Simulation summary

Within PBEsol, MgAgVO4 (I-4) is found to have a unit cell volume of 211.5 Å³ and a number of formula units Z of 2.
Ba2IrO4 (C2) was studied in r2SCAN, where its unit cell volume (84 atoms) equals 1355 Å³.